Within r2SCAN, Au8Pd2Pt [C2/m] is found to have a worst-axis resistivity scaling figure of merit ρ0 × λ of 15.2 ×10⁻¹⁶ Ω m². As2EuO8Sr2 [R-3m] was studied in r2SCAN, where its Im ε_inter at ħω = 3 eV equals 0.44 and its Im ε_inter at ħω = 5 eV equals 0.10.